According to PBEsol+DMFT at 600 K with no U on the anions, monoclinic Fe2 Mn1 O5 (space group C2/c) (double counting: following, bands: pbesol, kelvin: 600, wavelength: 633) has a paramagnetic band gap in the DMFT optical calculation of 1.2 eV, a reflectance at a wavelength of 633 nm from dynamical mean-field theory of 23 %, an absorption coefficient at a wavelength of 633 nm from dynamical mean-field theory of 12.5 per μm, a threshold energy hν for an absorption coefficient of 5 per μm (insulator, DMFT) of 1.5 eV and a DMFT solar absorptance of a 200 nm film of 63 %.